{"formula": "AsBr3Ca3", "sg": "Pm-3m, No. 221", "xc": "HSE06+D3", "conventional cell volume (7 atoms) [Å³]": 198.7}
{"formula": "GdCuGa2", "sg": "Cmcm", "xc": "DFT (r2SCAN)", "conventional cell volume [Å³]": 285.9, "number of formula units Z": 4}